First-principles data

Formula; Space group; Method; Result
Ag2Nb(S2)(P2S6); Pnma; AM05; "unit cell volume 2202 Å³; number of formula units Z 8"
TiV2Co6Sn3; Immm, No. 71; DFT (r2SCAN); unit-cell volume (24 atoms) 324.7 Å³
AcTaO4; C2/c, No. 15; DFT (r2SCAN); "cell volume V (Z = 4) 362.4 Å³; volume per atom 15.10 Å³"
CaMg2S3; P-3m1, No. 164; N12; "cell volume 111.3 Å³; number of formula units Z 1"
K3ThF7; Cm; DFT (r2SCAN); "volume of the unit cell (22 atoms) 433.2 Å³; volume per atom 19.69 Å³"
Co2Cu4AgPt; Pmm2, No. 25; EAM (force field); unit cell volume (8 atoms) 101.3 Å³
Ca4AsSe2Cl; I4/mmm, No. 139; MACE-MPA-0 (machine-learned potential); unit cell volume (Z = 2) 425.6 Å³
Li2ZrTe3; C2/m; BEEF-vdW; unit cell volume (24 atoms) 635.5 Å³
Pb3O5; Cmce, No. 64; DFT (r2SCAN); "unit-cell volume (128 atoms) 1952 Å³; volume per atom 15.25 Å³"
NbTaP2; P-6m2, No. 187; DFT (r2SCAN); "unit cell volume 63.61 Å³; number of formula units Z 1"
NiO; Cmcm; MACE-MPA-0 (machine-learned potential); "volume of the unit cell 75.46 Å³; number of formula units Z 4"
Ta3NbAs4P4; Cm, No. 8; DFT-PBE; "volume of the conventional unit cell 414.0 Å³; number of formula units Z 2"
CaB2O4; Pccn; DFT (r2SCAN); "unit-cell volume 509.6 Å³; number of formula units Z 8"
indium(II) sulfide; R3m, No. 160; PBE+D3(BJ); "unit cell volume (hexagonal axes) 311.4 Å³; number of atoms in the cell 12"
thortveitite-type indium pyrosilicate; -; DFT-PBE; "unit cell volume 273.2 Å³; number of atoms in the cell 22; volume per atom 12.42 Å³"
Zr7B3; R-3m, No. 166; DFT (r2SCAN); cell volume (hexagonal axes, 60 atoms) 1059 Å³